HSE06 run on Mn6Si in R-3m, No. 166 (remark: doubtful: the run may have ended in a false, metastable or unconverged electronic or spin state) finished: volume of the conventional unit cell (hexagonal axes) = 340.1 Å³, number of atoms in the cell = 21
PET-MAD-S 1.6 (machine-learned potential) run on Sr2Pd4As3Bi in P-4m2, No. 115 finished: volume of the conventional unit cell = 211.8 Å³, number of atoms in the cell = 10
HSE06 run on WTiGeSi3 in P4mm, No. 99 finished: volume of the conventional unit cell = 84.19 Å³, number of formula units Z = 1, volume per atom = 14.03 Å³
r²SCAN+rVV10 run on Mg2NaKH2F4 in Immm, No. 71 finished: volume of the conventional unit cell = 472.0 Å³, number of atoms in the cell = 40, volume per atom = 11.80 Å³
r²SCAN+rVV10 run on ScCoBC in Pmc21 finished: volume of the conventional unit cell = 262.5 Å³, number of atoms in the cell = 24
MACE-MPA-0 (machine-learned potential) run on Hf4NiPd7Zn4 in P-43m finished: volume of the conventional unit cell (16 atoms) = 257.0 Å³
r²SCAN+U run on MoCaO3 in Pnma, No. 62 finished: volume of the conventional unit cell (Z = 4) = 239.8 Å³
GFN1-xTB (tight binding) run on Pb7SeTe6 in C2/m, No. 12 finished: volume of the conventional unit cell (Z = 2) = 823.4 Å³, volume per atom = 29.41 Å³
r²SCAN run on Ni6Y3Ge2 in Im-3m, No. 229 finished: volume of the conventional unit cell = 683.8 Å³, number of atoms in the cell = 44
CHGNet 0.3.0 (machine-learned potential) run on ZrCo2 in Fd-3m finished: volume of the conventional unit cell = 329.5 Å³, number of atoms in the cell = 24
BEEF-vdW run on InB4AsSb4 in R3m finished: volume of the conventional unit cell (hexagonal axes, 30 atoms) = 637.9 Å³
r²SCAN run on Ta2CoNiIr2Zn2 in P-4m2 finished: volume of the conventional unit cell (8 atoms) = 112.8 Å³
PBEsol run on rock-salt titanium nitride in Fm-3m, No. 225 finished: volume of the conventional unit cell (Z = 4) = 74.64 Å³
PBE run on HfMoC2 in P-3m1 finished: volume of the conventional unit cell = 47.78 Å³, number of formula units Z = 1
SevenNet-l3i5 (machine-learned potential) run on AlGa2ScO6 in R3, No. 146 finished: volume of the conventional unit cell (hexagonal axes, 30 atoms) = 303.9 Å³
PBEsol run on perovskite NiLaO3 in R-3c, No. 167 finished: volume of the conventional unit cell (hexagonal axes) = 328.2 Å³, number of atoms in the cell = 30, volume per atom = 10.94 Å³
r²SCAN run on GeAs2Te4 in R-3m finished: volume of the conventional unit cell (hexagonal axes) = 606.3 Å³, number of formula units Z = 3
r²SCAN+rVV10 run on AlIn2Te3 in C2/m, No. 12 finished: volume of the conventional unit cell = 824.9 Å³, number of formula units Z = 4, volume per atom = 34.37 Å³
EAM (force field) run on hcp Ta in P63/mmc finished: volume of the conventional unit cell (2 atoms) = 36.79 Å³
PET-OMat-S (machine-learned potential) run on CeCoAs2 in P4/nmm finished: volume of the conventional unit cell = 152.2 Å³, number of formula units Z = 2
r²SCAN run on Cs3SrCu2S7C7N7 in I-42m, No. 121 finished: volume of the conventional unit cell (108 atoms) = 2345 Å³
GAM run on ZnMgLi2As2 in P-4m2, No. 115 finished: volume of the conventional unit cell = 119.3 Å³, number of formula units Z = 1
r²SCAN+rVV10 run on NiHfF7 in P21 finished: volume of the conventional unit cell = 210.8 Å³, number of formula units Z = 2, volume per atom = 11.71 Å³
r²SCAN run on AlPdCa in Pbcm, No. 57 finished: volume of the conventional unit cell = 250.2 Å³, number of atoms in the cell = 12, volume per atom = 20.85 Å³
BEEF-vdW run on BaV2O8Se in Pnma, No. 62 finished: volume of the conventional unit cell (Z = 4) = 731.5 Å³
WC run on CaSiN2 in I-42d finished: volume of the conventional unit cell = 191.1 Å³, number of formula units Z = 4
r²SCAN run on CuWTi in P4/nmm, No. 129 finished: volume of the conventional unit cell = 87.30 Å³, number of formula units Z = 2
PBEsol run on Au6Na3K3As4 in Cm, No. 8 finished: volume of the conventional unit cell (32 atoms) = 798.8 Å³
HSE06 run on Mg6Al2N in Fm-3m finished: volume of the conventional unit cell (Z = 4) = 655.2 Å³, volume per atom = 18.20 Å³
r²SCAN run on Ru2CsO8 in R-3m, No. 166 finished: volume of the conventional unit cell (hexagonal axes) = 617.8 Å³, number of formula units Z = 3
LDA run on hcp zirconium finished: volume of the conventional unit cell (2 atoms) = 43.81 Å³
PBEsol run on Ni2VHf in P4/mmm, No. 123 finished: volume of the conventional unit cell (4 atoms) = 54.59 Å³